Computed values

Calculations on LaRh2O6 (space group P-31m) with DFT-r2SCAN yield a volumetric mass density of 6.10 g/cm³, a decomposition energy (negative if stable) of 62 meV per atom and a cohesive energy of 5.18 eV per atom.
With DFT-r2SCAN, we obtain for titanium tantalum niobium carbide (Ti₂TaNbC₄) (space group P4/mmm) (remark: without LO-TO splitting) a highest-frequency Γ mode without LO–TO splitting of 679 cm-1.
Calculations on beta-manganese monoboride (double counting: fixed, kelvin: 600) with PBEsol+DMFT at 600 K with a fixed double counting yield a DMFT magnetic-ion character of the band-edge states (lesser of the two edge values, 0 if there is no gap or a broad band defines it) of 0.0 %.
Calculations on Ni₄As₃P₅ (space group R3) with DFT-PBEsol yield a ΔEf of -0.40 eV per atom.
Calculations on Mn₂FePd₆Zn intermetallic (space group I-4m2) with DFT-r2SCAN yield a highest magnetic moment on any atom of 4.06 Bohr magnetons, a spontaneous magnetization of 0.00 T, an unsigned degree of spin polarisation at EF of 0.0 % and an energy change from FM to the most stable non-FM ordering of -122 meV per magnetic atom.
Calculations on cerium iridium silicide (CeIr₅Si₂) (space group Immm) with DFT-r2SCAN yield a highest magnetic moment on any atom of 0.45 Bohr magnetons, a spontaneous magnetization of 0.03 T, an unsigned degree of spin polarisation at EF of 4 % and an energy change from FM to the most stable non-FM ordering of 2 meV per magnetic atom.
With PET-OMat-S (machine-learned potential), we obtain for MoTiC2 (space group P-3m1) a ΔEf of -0.23 eV per atom.
With DFT-r2SCAN, we obtain for sodium bismuth cadmium oxide (Na₃BiCdO₅) (space group P-1) (species: CO2) a −ΔE_rxn for CO₂ uptake of 1.51 eV per molecule and a first-step gravimetric CO₂ capacity of 4.7 %.
Calculations on beta-gallium(II) sulfide with r2SCAN+D4 yield a ΔEf of -0.78 eV per atom. In experiments on GaS (P63/mmc), the formation enthalpy is -46.4 kcal/mol (298 K, combustion calorimetry).
Calculations on hafnium tantalum niobium oxide (Hf₄TaNb₃O₁₈) (space group P1) with r2SCAN+rVV10 yield a volumetric mass density of 9.18 g/cm³, a decomposition energy (negative if stable) of 9 meV per atom and a cohesive energy of 7.49 eV per atom.
With r2SCAN+U, we obtain for CoSi(BO₃)₂ (space group R-3) (remark: the magnetic order is undecided) a highest magnetic moment on any atom of 2.66 Bohr magnetons, a spontaneous magnetization of 0.42 T and an energy change from FM to the most stable non-FM ordering of 0.1 meV per magnetic atom.
With r2SCAN+rVV10, we obtain for TlBiS₂ (thallium bismuth sulfide) (space group P6₃/mmc) a volumetric mass density of 7.43 g/cm³, a decomposition energy (negative if stable) of -22 meV per atom and a cohesive energy of 3.26 eV per atom.
Calculations on B2 ScAg (space group Pm-3m) with PET-OMAD-S (machine-learned potential) yield a bulk modulus K of 86 GPa.
With DFT-HSE06, we obtain for BiCd₄O(BO₃)₃ (space group Cm) a calculated smallest direct gap of 4.17 eV, a volumetric mass density of 6.39 g/cm³ and a decomposition energy (negative if stable) of 7 meV per atom.
With PET-OMat-S (machine-learned potential), we obtain for FePtPd₂Ni₄ intermetallic (space group Pmm2) (+1% (010) biaxial strain) a total energy per atom referenced to zero strain of 1.704 meV per atom and a mean biaxial stress (tension positive) of 2.068 GPa.
With the Bethe-Salpeter equation (on r2SCAN's bands), we obtain for Cs₂(NO₂)Cl (space group Pmm2) a S1 exciton binding energy (BSE) of 3.669 eV and a singlet-triplet splitting of the lowest excitons of 1055.4 meV.